We ran r2SCAN on BaCrSe2 (Cmcm) and found that its lead of parallel spins over the best other order is -192 meV per magnetic atom.
When NiPd3Zn (P4/nmm) is calculated with r2SCAN (remark: the magnetic order is undecided), the lead of parallel spins over the best other order is 0.0 meV per magnetic atom.